HSE06 run on Ba3BiBO3 (space group P6_3/mmc, no. 194) finished: cell volume (16 atoms) = 403.2 Å³